{"formula": "cubic bismuth tin oxide", "xc": "DFT-r2SCAN", "electron band mass [m_0]": 0.41}
{"formula": "KNiCoCl₆ (potassium nickel cobalt chloride)", "sg": "P312", "xc": "r2SCAN+U+rVV10", "electron effective mass in the ab plane [m_0]": 16, "conduction-band effective mass along c [m_0]": 14}